Calculated properties

* Ti2Co3Sn2 [R3m], double counting: fixed, bands: r2scan, kelvin: 600: r²SCAN+DMFT at 600 K with a fixed double counting, paramagnetic, with an assumed rate for phonons DMFT resistivity at 600 K 431 micro-ohm cm